Calculated properties

- TaC(100) [Fm$\bar{3}$m] on top of ZnS(110) [F$\bar{4}$3m]: r2SCAN+rVV10 (remark: this method failed a lab check: work of separation) ideal work of separation (W$_{sep}$) 0.72 J/m2
- TlSbTe$_{2}$(0001) [R$\bar{3}$m] on top of GaAs(111)B [F$\bar{4}$3m]: r2SCAN+rVV10 ideal work of separation (W$_{sep}$) 0.500 J/m2, minimum interfacial distance 2.72 Å, interfacial dipole -1.23 eV
- NaCl(100) [Fm$\bar{3}$m] on top of Nd$_{2}$O$_{2}$S(01$\bar{1}$1) [P$\bar{3}$m1]: r2SCAN+rVV10 ideal work of separation (W$_{sep}$) 0.653 J/m2, minimum interfacial distance 2.34 Å, interfacial dipole -0.271 eV
- P42/mnm SnO2(110) on Cmc21 Ag2GeS3(100): r2SCAN+rVV10 ideal work of separation (W$_{sep}$) 0.428 J/m2, minimum interfacial distance 2.42 Å, interfacial dipole 0.326 eV
- R3m InGaZnO4(11-20) on P4mm PbTiO3(100): r2SCAN+rVV10 ideal work of separation (W$_{sep}$) 1.84 J/m2, minimum interfacial distance 1.99 Å, interfacial dipole 0.13 eV
- Ta(100) [Im$\bar{3}$m] on top of MgSc$_{2}$S$_{4}$(100) [Fd$\bar{3}$m]: r2SCAN+rVV10 (remark: this method failed a lab check: work of separation) ideal work of separation (W$_{sep}$) 2.23 J/m2
- I4/mmm In(101) on P63mc MoN(10-10), fit 4: r2SCAN+rVV10 ideal work of separation (W$_{sep}$) 1.51 J/m2, minimum interfacial distance 2.24 Å, work function of In minus that of MoN -0.436 eV
- NiAl(110) [Pm$\bar{3}$m] on top of RuAl(100) [Pm$\bar{3}$m], lattice match 3: r2SCAN+rVV10 ideal work of separation (W$_{sep}$) 4.46 J/m2, minimum interfacial distance 2.42 Å, work function of NiAl minus that of RuAl 0.311 eV